Task: estimate the r2SCAN with the coupling to phonons result for orthorhombic Ga$_2$Sm$_3$Sn$_3$ (Cmcm).
Answer: Sommerfeld coefficient γ in r2SCAN 6.79 mJ/(mol K²)

Q: What does r2SCAN with the coupling to phonons give for tetragonal O$_3$Zr$_2$ (P4$_2$/nmc)?
A: The Sommerfeld coefficient γ in r2SCAN is 2.84 mJ/(mol K²).

Q: What does r2SCAN with the coupling to phonons give for Zr8N7 (P4/mmm)?
A: The Sommerfeld coefficient γ in r2SCAN is 20.83 mJ/(mol K²).

Q: What does r2SCAN with the coupling to phonons give for orthorhombic NTi$_2$Zn (Cmcm)?
A: The Sommerfeld coefficient γ in r2SCAN is 6.61 mJ/(mol K²).

Task: estimate the r2SCAN with the coupling to phonons result for trigonal B$_2$CNb$_2$ (P-3m1).
Answer: Sommerfeld coefficient γ in r2SCAN 5.60 mJ/(mol K²)

Q: What does r2SCAN with the coupling to phonons give for rhombohedral BiInSn (R3m)?
A: The Sommerfeld coefficient γ in r2SCAN is 9.81 mJ/(mol K²).

Q: What does r2SCAN with the coupling to phonons give for Zr4BN3 (Pm-3m)?
A: The Sommerfeld coefficient γ in r2SCAN is 8.80 mJ/(mol K²).

Q: What does r2SCAN with the coupling to phonons give for tetragonal GePt$_2$ (I4/mmm)?
A: The Sommerfeld coefficient γ in r2SCAN is 2.35 mJ/(mol K²).